Calculated properties

Ti3N2 in R-3c was studied in LDA (remark: doubtful: it includes the strain energy of another functional's geometry), where its ΔHf equals -1.8 eV/atom.
Ag7SeS3 in Cm was studied in r²SCAN, where its ΔHf equals -0.1 eV/atom.
Within BLYP, CoPt4 in I4/m (remark: doubtful: it includes the strain energy of another functional's geometry) is found to have a ΔHf of 0.0 eV/atom.
Within r²SCAN, Li4ZnP2 in R-3m is found to have a ΔHf of -0.7 eV/atom.
WAg3 in Pm-3m was studied in rev-vdW-DF2 (remark: doubtful: it includes the strain energy of another functional's geometry), where its ΔHf equals 1.0 eV/atom.
Sr2MgZn2 in Immm was studied in r²SCAN, where its ΔHf equals -0.2 eV/atom.
Sc3NiAl5 in P-62m was studied in r²SCAN, where its ΔHf equals -0.6 eV/atom.
Within r2SCAN+SOC, ordered TlAuSe0.5Te0.25S0.25 in Imm2 is found to have a ΔHf of -0.2 eV/atom.
InBiSb2S3Te3 in Cm (Cm order with 67% unlike pairs) was studied in vdW-DF3-opt1 (remark: doubtful: it includes the strain energy of another functional's geometry), where its ΔHf equals -0.3 eV/atom.
Within r²SCAN, ordered Mg0.5Cd0.5S in C2/m is found to have a ΔHf of -1.2 eV/atom.
Within r2SCAN+rVV10, FeGe(OH)6 in P1 is found to have a ΔHf of -1.3 eV/atom.
Sc5TiAu6 in Immm was studied in r²SCAN, where its ΔHf equals -0.8 eV/atom.
Within rSCAN, NbPdAl in P63/mmc is found to have a ΔHf of -0.5 eV/atom.
ordered Ba0.125Sr0.875MoO3 in P2 was studied in r2SCAN+U, where its ΔHf equals -2.6 eV/atom.
Within BEEF-vdW, La3Zn2Ga in Cmmm is found to have a ΔHf of -0.4 eV/atom.
Within rev-vdW-DF2, Rb2PbBr4 in C2/m (remark: doubtful: it includes the strain energy of another functional's geometry) is found to have a ΔHf of -1.6 eV/atom.
Within r2SCAN+D3(BJ), HI3 in P21/m is found to have a ΔHf of -0.2 eV/atom.
Within r2SCAN+rVV10, Bi4SnS7 in P21/m is found to have a ΔHf of -0.4 eV/atom.
GaSi2HS in R3m was studied in r2SCAN+rVV10, where its ΔHf equals -0.3 eV/atom.
ScRu2GaC in Cmcm was studied in r²SCAN, where its ΔHf equals -0.4 eV/atom.
Cu7Al in Fm-3m was studied in r²SCAN, where its ΔHf equals -0.1 eV/atom.
MnFe2In in Fm-3m was studied in MS-B86bl (remark: not the ground state), where its ΔHf equals 0.3 eV/atom.
Within r2SCAN+rVV10, CuSc2O3(TeO3) in Pca21 is found to have a ΔHf of -2.4 eV/atom.
Mg3Ir4Ge4 in Immm was studied in r²SCAN, where its ΔHf equals -0.4 eV/atom.